DFT results

crystal, space group, system, theory, remark, result, experimental value
CuDyO2, "R-3m, #166", -, HSE06, 4f levels left out, calculated electronic band gap 3.92 eV, -
Np3Rb4O10, "I4/mmm, #139", -, r²SCAN+U, -, degree of transport spin polarisation 100 %, -
InScSe2, "P63/mmc, #194", -1% equibiaxial strain in (0001), PET-OMat-S (machine-learned potential), without LO-TO splitting, highest optical phonon frequency at Γ 284 cm^-1, -
Ir2NbYSb2, "Pmn21, #31", -, r2SCAN, -, average electron effective mass 0.75 m_0, -
ordered Cd0.5Zn0.5Se, "R3m, #160", -, HSE06 + SOC, -, S_undoped(900 K) with DOS scattering -894 μV/K, -
Co4B6O13, "I-43m, #217", -, r²SCAN+U and HSE06, -, maximum polar-mode LO frequency ωLO 1177 cm^-1, -
C19H6F6O6, "P21, #4", -, r²SCAN+rVV10, -, E_form -0.64 eV/atom, -
NiLaGeSi, "Cmcm, #63", -, r2SCAN, -, bulk modulus 107 GPa, -
TiGa2O5, "Cmcm, #63", -, PBEsol, -, onset of the high-absorption region (α ≥ 10/μm) 3.476 eV; reflectivity R(λ = 589 nm) 16.38 %; real refractive index (589 nm) 2.359; imaginary part of the refractive index at 589 nm 0.000; real refractive index (193 nm) 2.308; imaginary part of the refractive index at 193 nm 1.463, -
4H-SiC, -, chlorine–scandium complex (Cl(C)–Sc(Si)), r2SCAN, -, minimum energy found with respect to the nearest pair for charge +2 and defect–defect distance 3.15 Å 0.52 eV; minimum energy found with respect to the nearest pair for charge +2 and defect–defect distance 3.61 Å 1.07 eV; minimum energy found with respect to the nearest pair for charge +2 and defect–defect distance 4.4 Å 1.30 eV, -
AuCa2Ba, "Cmcm, #63", -, r2SCAN, -, μ0M 0.010 T; DOS spin polarization at EF -5 %, -
CdGaSbTe, R3m, -, r2SCAN, -, shear modulus 23 GPa; E 59 GPa, -
Ge3Si13, P1, -, HSE06 + SOC, -, relaxation-time-normalized electrical conductivity of the undoped crystal at 600 K 0.00036 ×10¹⁸ per Ω m s; relaxation-time-normalized electrical conductivity of the undoped crystal at 900 K 0.021 ×10¹⁸ per Ω m s, -
Ga2InBiS6, "C2/c, #15", -, r2SCAN, -, electron DOS effective mass 1.0 m_0; effective density of states at the conduction band edge at room temperature 2.5e+19 cm⁻³; energy separation between the two lowest conduction bands 0.23 eV; effective mass (holes) 1.4 m_0; mdh* 1.7 m_0; hole effective density of states (Nv) at room temperature 5.5e+19 cm⁻³, -
ordered SrTe0.8Se0.2, "I4/mmm, #139", -, r²SCAN+rVV10, -, "u_rms,∥c(Sr, 298 K) 0.107 angstrom; rms vibrational amplitude of strontium in a direction perpendicular to c at 298 K 0.109 angstrom; u_rms,∥c(Te, 298 K) 0.103 angstrom; rms vibrational amplitude of tellurium in a direction perpendicular to c at 298 K 0.101 angstrom; u_rms,∥c(Se, 298 K) 0.099 angstrom; rms vibrational amplitude of selenium in a direction perpendicular to c at 298 K 0.116 angstrom", -
Ti4O3N, Pm-3m, -, r2SCAN, -, shear modulus 110 GPa; E 285 GPa, -
AgBaF5, "P-1, #2", -, r2SCAN, -, electronic part of the relative permittivity (εel) 2.95; ε_ionic 6.16; n 1.72; optical birefringence 0.280; below-gap reflectance 0.070; electronic polarizability 10.0 Å³ per formula unit, -
Ga3ZnTi4 (111) surface, "Fmmm, #69", a half-occupied layer of Zn termination above Ti, r2SCAN, -, surface energy γ 2.01 J/m^2, -
Al2RhNi, "P3m1, #156", at the lattice parameters of NiCuAl2, HSE12+SOC, -, calculated electronic band gap 0.00 eV, -
GaIn4AgSe8, "P-42m, #111", -, r2SCAN, -, no 2.681; nc 2.676, -
Ag2Se, "Cmcm, #63", -, PBEsol, -, polycrystalline transverse sound velocity 1.132 km/s; θD from the mean sound velocity 136.0 K, Ag2Se (P212121): Debye temperature = 141 K (298 K)
UPbK2Te4, "P2/m, #10", -, r²SCAN+rVV10, -, magnitude of ms(U) with SOC 2.04 μ_B, -
InLaTe2, "Amm2, #38", at 300 kelvin, r²SCAN+rVV10, -, median group velocity of heat-carrying phonons along the direction of lowest thermal conductivity 1.3 km/s; median lifetime of heat-carrying phonons along the direction of lowest thermal conductivity 6.7 ps, -
SnK2Si6O15, "P-1, #2", Sn-119 Moessbauer spectrometry, r2SCAN, -, Sn Mössbauer isomer shift with respect to CaSnO3 or SnO2 -0.20 mm/s; quadrupole splitting ΔEQ of Sn -0.22 mm/s; Vzz at the Sn nucleus 2.69 ×10²¹ V/m²; η of the EFG at Sn 0.04, -